First-principles data

r2SCAN predicts that InZr$_{3}$N$_{2}$ (P6$_{3}$/mmc) has an a-axis resistivity at room temperature of 88 μΩ-cm and an electrical resistivity along the c axis at room temperature of 94 μΩ-cm.

r²SCAN+rVV10 predicts that Y$_{7}$PdBr$_{12}$ (R-3) has an average volume per atom of 30.4 Å³ per atom.

r2SCAN gives Mg$_{2}$Al$_{3}$CrS$_{8}$ (R-3m) a rigidity modulus of 39.3 GPa, a tensile modulus of 103 GPa, a Poisson's ratio (μ) of 0.30, a density of 2.76 g/cc, a modulus of hydrostatic compression of 87.5 GPa and a Ranganathan–Ostoja-Starzewski anisotropy index of 1.2.

r²SCAN+U predicts that KCeVWO$_{6}$ (Cm) has a hole effective mass along the b axis of 1.9 m_e and an effective hole mass along the crystallographic c axis of 2.0 m_e.

r²SCAN+rVV10 gives K$_{6}$CoS$_{4}$ (P6$_{3}$mc) an upper-bound estimate of the polarization reversal barrier E$_{b}$ of 77.1 meV per atom, an upper limit on the depth of the polar energy well of 77.1 meV per atom and an excess energy of the non-polar reference phase over the polar crystal of 77.1 meV per atom.

HSE06 gives BiCuIrO$_{6}$ (Pc) a largest magnitude of the magnetisation integrated over one Ir-centred atomic sphere of 0.83 μB, a largest magnitude of the magnetisation integrated over one Cu-centred atomic sphere of 0.79 μB and a largest magnitude of the magnetisation integrated over one O-centred atomic sphere of 0.20 μB.

r2SCAN predicts that Pd$_{8}$SnBi$_{2}$ (C2/m) has a nearest-neighbour bond length d(Pd–Sn) of 2.73 angstrom and a nearest-neighbour bond length d(Pd–Bi) of 2.75 angstrom.

r²SCAN+rVV10 predicts that Ag$_{2}$CdSiTe$_{3}$S (Cm) has a hole effective mass at 5° from the a axis of 0.27 m_e, a hole effective mass along the b axis of 1.0 m_e and an effective mass of holes at 5° to the ab-plane normal of 3.7 m_e.

r2SCAN gives Ca$_{2}$NiRh$_{3}$Sn$_{4}$ (P-4m2) a heat of formation of -0.56 eV per atom.

HSE06 gives SrCeO2Br (Cmc21) a calculated E$_{g}$ of 2.03 eV.

HSE06 predicts that a Mo atom occupying a La site in amorphous La–O (40 at.% La and 60 at.% O) (remark: this method missed its lab check; a learned potential made the glass) has a σ of the vertical level E − E$_{V}$ over sites, q = +3 → +2 of 0.12 eV, a σ of the vertical level E − E$_{V}$ over sites, q = +2 → +3 of 0.15 eV, a σ of the vertical level E − E$_{V}$ over sites, q = +2 → +1 of 0.16 eV, a σ of the vertical level E − E$_{V}$ over sites, q = +1 → +2 of 0.16 eV, a σ of the vertical level E − E$_{V}$ over sites, q = +1 → 0 of 0.14 eV and a σ of the vertical level E − E$_{V}$ over sites, q = 0 → +1 of 0.15 eV.

HSE06 gives CuP15 (P-1) a calculated E$_{g}$ of 1.79 eV.

r2SCAN predicts that HoS (Fm-3m) has a mean Bader charge on holmium atoms of 1.66 e and a mean Bader charge on sulfur atoms of -1.66 e.

PBEsol+DMFT at 600 K, paramagnetic predicts that Ca$_{4}$Ti$_{4}$O$_{11}$ (P1) has a DMFT mass enhancement 1/Z of 1.61, a Sommerfeld coefficient γ per formula unit from DMFT of 24.5 mJ/(mol K²), an instantaneous local moment (DFT+DMFT) of 1.359 μB, a long-time local moment from DMFT of 0.42 μB and a calculated paramagnetic-phase band gap from dynamical mean-field theory of 0.0 eV.

Experimentally, Si (diamond, Fd-3m) has a defect level above the valence band of 0.045 eV (for B, acceptor). DD-RSH-CAM predicts that B at a substitutional site in 2H-Si has an acceptor level (0/−) above E$_{v}$ of 0.04 eV and an acceptor level (0/−) below E$_{c}$ of 0.87 eV.

PBEsol predicts that stannite Cu2HgGeS4 (I-42m) (remark: without LO-TO splitting) has a top zone-centre optical mode of 367 cm-1.

r2SCAN predicts that an In atom occupying a Ni lattice site (6-fold site) in Ni$_{2}$Mo$_{3}$O$_{8}$ (P6$_{3}$mc) (1/4 substitution) has a total magnetization of the cell of 5 μB and a largest local spin magnetic moment μ$_{spin}$ of 1.657 μB.

r²SCAN + spin-orbit coupling gives Ca(HSeO$_{4}$)$_{2}$·H$_{2}$O (P2$_{1}$/c) a VB spin splitting of 0.00 meV, a k-linear spin-splitting coefficient of the valence band of 0.00 eV Å, a conduction-band spin splitting of 0.00 meV and a conduction-band spin-splitting coefficient α of 0.00 eV Å.

r2SCAN gives Bi2CuScS5 (Cmc21) a zz component of the Cu electric-field-gradient tensor in its principal axis system of -0.97 ×10²¹ V/m², a Cu quadrupolar asymmetry parameter η$_{Q}$ of 0.38, a magnitude of C$_{Q}$(Cu) of 5.17 MHz, a highest NQR transition frequency for Cu of 2.65 MHz, a zz component of the Sc electric-field-gradient tensor in its principal axis system of 1.03 ×10²¹ V/m² and a Sc quadrupolar asymmetry parameter η$_{Q}$ of 0.09.

r2SCAN gives SrGa4S7 (Pmn21) a Sr phonon band center of 68 cm-1, a Ga phonon band center of 185 cm-1 and a S phonon band center of 254 cm-1.

HSE06 gives TaCrSiC$_{3}$ (P3m1) (at the lattice parameters of TaMoSiC$_{3}$) a calculated E$_{g}$ of 0.00 eV.

r2SCAN predicts that Ag5Au4In (C2/m) has a mean Bader charge on silver atoms of 0.13 e, a mean Bader charge on gold atoms of -0.35 e and a mean Bader charge on indium atoms of 0.75 e.

r²SCAN with HSE06 band edges predicts that Dy vacancy in DyOF (R-3m) has a zero-phonon line energy E$_{ZPL}$ for capture of an electron by the defect with charge -2 of 4.51 eV.

HSE06 gives Cu substituting for Ir in TaIrNiZn (I-4m2) (1 in 8) a substitution energy E$_{sub}$ of 2.40 eV.